Computed values

compound	space group	system	theory	result	expt.
LaRh2Sb2	P4/nmm	-	r2SCAN meta-GGA	atomic volume 22 A^3/atom	-
KZnB3O6	P-1	electrons	r2SCAN with spin–orbit coupling	thermoelectric power at 300 K and a carrier density of 1e+18 cm⁻³ -426 uV/K; thermoelectric power at 300 K and a carrier density of 1e+19 cm⁻³ -233 uV/K; thermoelectric power at 300 K and a carrier density of 1e+20 cm⁻³ -80 uV/K	-
Pb	Fm-3m	(110) surface, ending in half a plane of Pb over Pb	r2SCAN meta-GGA	E_vac − EF 3.7 eV	Pb (fcc, Fm-3m): work function 4.25 eV (photoelectric emission)
La2GaAlO6	C2/m	electrons	HSE06 with spin–orbit coupling	maximum power factor per unit relaxation time (PF/τ) for Seebeck magnitudes ≥ 100 μV/K at 900 K 15 ×10¹⁰ W/(m K² s)	-